{"compound": "P63/mcm Zr5Si3(0001) on P63mc CdS(10-10)", "method": "r2SCAN+rVV10", "shortest nearest-neighbor distance across the interface [Å]": 2.52, "interface dipole potential [eV]": -1.66}
{"compound": "Cu(111) (Fm-3m)/CuGaO₂(01-12) (R-3m)", "method": "r2SCAN+rVV10", "shortest nearest-neighbor distance across the interface [Å]": 2.07, "interface dipole potential [eV]": 0.604}
{"compound": "SiO₂(001) (P4₁2₁2)/Rb₂SnCl₆(100) (Fm-3m)", "method": "r2SCAN+rVV10", "shortest nearest-neighbor distance across the interface [Å]": 2.10}
{"compound": "YMg(100) (Pm-3m)/LiNbO₂(0001) (P6₃/mmc)", "method": "r2SCAN+rVV10", "shortest nearest-neighbor distance across the interface [Å]": 2.32, "interface dipole potential [eV]": 2.84}